At the r2SCAN+rVV10 level, Lu3InS6 (space group Cmc21) shows a cell volume of 889.2 Å³, a number of atoms in the cell of 40 and a volume per atom of 22.23 Å³.
According to r2SCAN+D3(BJ), V2Sn2S3Se5 (space group Cm) (remark: doubtful) has a conventional cell volume (24 atoms) of 534.1 Å³ and a volume per atom of 22.25 Å³.
At the r²SCAN level, ScZrN2 (space group P-3m1) shows a unit-cell volume (24 atoms) of 281.5 Å³ and a volume per atom of 11.73 Å³.
According to r²SCAN, monoclinic Mn1 Nb3 O6 (space group C2/m) has a volume of the conventional unit cell (40 atoms) of 471.6 Å³ and a volume per atom of 11.79 Å³.
At the r²SCAN level, monoclinic Cl7 Cr3 K4 O6 (space group C2/m) shows a conventional cell volume of 1026 Å³ and a number of formula units Z of 2.
At the GGA-PBEsol level, triclinic O4 S2 Si2 Sn1 (space group P1) shows a cell volume (9 atoms) of 160.9 Å³.
At the r2SCAN+SOC level, hexagonal barium silicide (BaSi2) (space group P63/mmc) shows a conventional cell volume of 152.0 Å³, a number of atoms in the cell of 6 and a volume per atom of 25.33 Å³.
According to r²SCAN, triclinic Bi1 La4 Sb2 Te1 (space group P-1) has a unit-cell volume (16 atoms) of 565.9 Å³ and a volume per atom of 35.37 Å³.
According to GGA-PBEsol, trigonal potassium hexafluoroplatinate (K2PtF6) (space group P-3m1) has a unit-cell volume of 133.1 Å³ and a number of formula units Z of 1.
At the DFT-LDA level, MgYAlGe2 (space group P3m1) shows a cell volume V (5 atoms) of 103.8 Å³ and a volume per atom of 20.77 Å³.
According to r²SCAN, ilmenite-type zinc metatitanate (space group R-3) has a cell volume V (hexagonal axes) of 309.0 Å³ and a number of formula units Z of 6.
According to SevenNet-l3i5+D3(BJ) (machine-learned potential), GaS (space group R-3m) has a unit-cell volume (hexagonal axes, Z = 6) of 257.9 Å³.
According to r²SCAN, rhombohedral N5 Tl2 Zr6 (space group R-3m) has a volume of the conventional unit cell (hexagonal axes, 39 atoms) of 576.0 Å³.
At the HSE level, tetragonal Al1 In1 Zr2 (space group I4/mmm) shows a conventional cell volume of 164.2 Å³ and a number of atoms in the cell of 8.
According to PBE+D3(BJ), TaPtS4 (space group P2/m) has a volume of the unit cell of 114.5 Å³ and a number of formula units Z of 1.
At the r2SCAN+rVV10 level, Sn2Sb2O5 (space group P21/c) shows a conventional cell volume of 1097 Å³ and a number of atoms in the cell of 72.
At the GGA-PBEsol level, Ta2V2TiC5 (space group I4/mmm) shows a unit cell volume (20 atoms) of 199.7 Å³.
According to AM05, orthorhombic caesium hydroxide (CsOH) (space group Cmc21) has a conventional cell volume (12 atoms) of 222.1 Å³.
According to r2SCAN+rVV10, cubic Br6 Cs2 Na1 Ti1 (space group Fm-3m) has a volume of the unit cell (Z = 4) of 1288 Å³.
At the SevenNet-0 (machine-learned potential) level, tetragonal Ag1 Al1 Cu1 Nb1 (space group P4mm) (remark: doubtful: it relaxed to a cell whose proportions differ from the given one's by over 8%) shows a volume of the unit cell of 59.51 Å³, a number of formula units Z of 1 and a volume per atom of 14.88 Å³.
According to GGA-PBEsol, hexagonal Al2 Y1 Zn3 (space group P6/mmm) has a unit cell volume of 102.3 Å³ and a number of atoms in the cell of 6.
According to SevenNet-l3i5 (machine-learned potential), trigonal C2 N1 Ti3 (space group P-3m1) has a conventional cell volume of 60.16 Å³ and a number of formula units Z of 1.
According to PET-OMat-S (machine-learned potential), chalcopyrite magnesium silicon diphosphide has a volume of the unit cell (Z = 4) of 338.9 Å³.
According to PET-OMat-S (machine-learned potential), orthorhombic Ni2 Pd3 Ru1 Si3 (space group Amm2) has a conventional cell volume of 238.3 Å³ and a number of formula units Z of 2.
At the r2SCAN0 level, orthoferrite SmFeO3 (space group Pnma) shows a volume of the unit cell of 229.6 Å³, a number of atoms in the cell of 20 and a volume per atom of 11.48 Å³.
According to r²SCAN, tetragonal Cu1 Mo2 Pd1 (space group P4/nmm) has a unit cell volume of 116.6 Å³ and a number of formula units Z of 2.
According to r2SCAN+U, triclinic Co7 Mo8 O48 Pt1 Sr16 (space group P-1) has a volume of the unit cell (Z = 1) of 1002 Å³.
According to HSEsol, orthorhombic Au1 Be1 Cs1 S2 (space group Fmmm) has a cell volume of 983.2 Å³ and a number of atoms in the cell of 40.
According to PET-OMAD-S (machine-learned potential), hexagonal niobium diboride (NbB2) (space group P63/mmc) has a cell volume (12 atoms) of 116.5 Å³.
According to PBE+D3(BJ), SrPbPI (space group Pmm2) has a cell volume V of 172.7 Å³, a number of formula units Z of 1 and a volume per atom of 43.17 Å³.
At the GGA-PBEsol level, trigonal Hg3 Se5 Sn3 Te1 (space group P3m1) shows a volume of the conventional unit cell of 301.5 Å³, a number of formula units Z of 1 and a volume per atom of 25.13 Å³.
According to SevenNet-l3i5 (machine-learned potential), Ba2Bi2O7 (space group Imma) has a unit cell volume (Z = 4) of 759.0 Å³.